Simulation summary

orthorhombic HfTiV2Se8 [Cmm2] was studied in revPBE (remark: another spin order may be lower), where its total spin moment equals 2.17 μB per formula unit.
Within r2SCAN, tetragonal Ca5Zn4Ga [P4/mmm] is found to have a magnetic moment of 0.00 μB/formula unit.